Ta2Te3 (P21/m); r²SCAN+rVV10; formation enthalpy: -0.4 eV per atom
Ra6BiBr8 (R-3); r²SCAN+rVV10; formation enthalpy: -2.1 eV per atom
BiGaO3 (Pcca); r²SCAN+D4 (remark: doubtful: it includes the strain energy of another functional's geometry); formation enthalpy: -1.8 eV per atom
Zr6CoPt2 (Amm2); r²SCAN; formation enthalpy: -0.6 eV per atom